Calculated properties

| Compound | Space group | Method | Result |
|---|---|---|---|
| cubic Mg2PtRh | Fm-3m, No. 225 | r²SCAN | elastic constant C11 200 GPa; elastic constant C12 102 GPa; elastic constant C44 86.8 GPa |
| C24H48N2O2 | P-1 | r2SCAN+rVV10 | elastic constant C44 10.4 GPa; elastic constant C55 7.1 GPa; elastic constant C66 5.6 GPa; elastic constant C14 0.1 GPa; elastic constant C15 0.0 GPa; elastic constant C16 -0.5 GPa |
| orthorhombic H5SrTi | Pnma, No. 62 | r²SCAN | elastic constant C44 35.1 GPa; elastic constant C55 31.7 GPa; elastic constant C66 26.9 GPa |
| Sr3CaCu2O6 | Cm | r2SCAN and HSE06 | elastic constant C11 220 GPa; elastic constant C12 92.1 GPa; elastic constant C13 61.6 GPa; elastic constant C22 226 GPa; elastic constant C23 53.3 GPa; elastic constant C33 168 GPa |
| orthorhombic GeLa2Pt2 | Immm, No. 71 | r²SCAN | elastic constant C44 23.2 GPa; elastic constant C55 22.8 GPa; elastic constant C66 33.2 GPa |
| monoclinic Ni2PtS6 | C2/m, No. 12 | r2SCAN+rVV10 | elastic constant C11 36.5 GPa; elastic constant C12 16.4 GPa; elastic constant C13 20.5 GPa; elastic constant C22 174 GPa; elastic constant C23 55.3 GPa; elastic constant C33 176 GPa |
| monoclinic Bi3FO4 | P2/c, No. 13 | r²SCAN | elastic constant C44 9.8 GPa; elastic constant C55 22.6 GPa; elastic constant C66 18.9 GPa; elastic constant C15 0.8 GPa; elastic constant C25 5.9 GPa; elastic constant C35 -8.6 GPa |
| monoclinic Al2AuBa2 | C2/c, No. 15 | r²SCAN | elastic constant C11 50.5 GPa; elastic constant C12 20.2 GPa; elastic constant C13 22.0 GPa; elastic constant C22 62.7 GPa; elastic constant C23 17.9 GPa; elastic constant C33 88.3 GPa |
| BaRhIn | P21/c | r²SCAN | elastic constant C11 51.2 GPa; elastic constant C12 22.7 GPa; elastic constant C13 18.4 GPa; elastic constant C22 46.9 GPa; elastic constant C23 32.6 GPa; elastic constant C33 53.8 GPa |
| AgGaGeS4 | P1 | r²SCAN | elastic constant C45 -2.5 GPa; elastic constant C46 0.3 GPa; elastic constant C56 0.4 GPa |
| monoclinic C8H7O2RbTe | P21/c, No. 14 | r2SCAN+rVV10 | elastic constant C44 7.9 GPa; elastic constant C55 7.0 GPa; elastic constant C66 7.3 GPa; elastic constant C15 -3.3 GPa; elastic constant C25 1.6 GPa; elastic constant C35 -3.6 GPa |
| chalcopyrite As2BeGe | - | r²SCAN | elastic constant C11 134 GPa; elastic constant C12 49.1 GPa; elastic constant C13 47.1 GPa; elastic constant C33 137 GPa; elastic constant C44 70.6 GPa; elastic constant C66 71.6 GPa |
| K2Mn(SO4)2·2H2O | P-1 | r2SCAN+U | elastic constant C45 -5.1 GPa; elastic constant C46 -0.9 GPa; elastic constant C56 2.8 GPa |
| triclinic Li8Mn2O11Pa2 | P1, No. 1 | r2SCAN+U | elastic constant C44 39.6 GPa; elastic constant C55 38.7 GPa; elastic constant C66 48.7 GPa; elastic constant C14 -3.4 GPa; elastic constant C15 4.9 GPa; elastic constant C16 2.0 GPa |
| monoclinic Al2Ca2Ga3 | C2/m, No. 12 | r²SCAN | elastic constant C46 -5.1 GPa |
| orthorhombic GeNb8 | Fmmm, No. 69 | r²SCAN | elastic constant C11 249 GPa; elastic constant C12 140 GPa; elastic constant C13 138 GPa; elastic constant C22 227 GPa; elastic constant C23 154 GPa; elastic constant C33 241 GPa |
| K4P2O6·4H2O | Cc | r²SCAN | elastic constant C46 -3.5 GPa |
| monoclinic InKSe2 | C2/c, No. 15 | r2SCAN+rVV10 | elastic constant C11 39.5 GPa; elastic constant C12 22.8 GPa; elastic constant C13 16.6 GPa; elastic constant C22 38.4 GPa; elastic constant C23 15.6 GPa; elastic constant C33 40.5 GPa |
| tetragonal Au2Ba2Sr | P4/mbm, No. 127 | r²SCAN | elastic constant C11 36.9 GPa; elastic constant C12 19.7 GPa; elastic constant C13 22.8 GPa; elastic constant C33 43.0 GPa; elastic constant C44 14.2 GPa; elastic constant C66 11.6 GPa |
| monoclinic OsP4Ru | P2/m, No. 10 | r²SCAN | elastic constant C44 111 GPa; elastic constant C55 187 GPa; elastic constant C66 207 GPa; elastic constant C15 0.1 GPa; elastic constant C25 -0.9 GPa; elastic constant C35 3.2 GPa |
| orthorhombic GeLa3Si | Pmmn, No. 59 | r²SCAN | elastic constant C44 24.1 GPa; elastic constant C55 54.8 GPa; elastic constant C66 36.0 GPa |
| Ti2VB6 | P6/mmm | r²SCAN | elastic constant C11 683 GPa; elastic constant C12 86.5 GPa; elastic constant C13 114 GPa; elastic constant C33 468 GPa; elastic constant C44 258 GPa |
| monoclinic Au3Br4Cs8 | C2/m, No. 12 | r2SCAN+rVV10 | elastic constant C11 26.5 GPa; elastic constant C12 2.8 GPa; elastic constant C13 3.1 GPa; elastic constant C22 26.2 GPa; elastic constant C23 3.5 GPa; elastic constant C33 25.6 GPa |
| cubic Cu3Sb4Sc3 | I-43d, No. 220 | r²SCAN | elastic constant C11 156 GPa; elastic constant C12 51.9 GPa; elastic constant C44 44.3 GPa |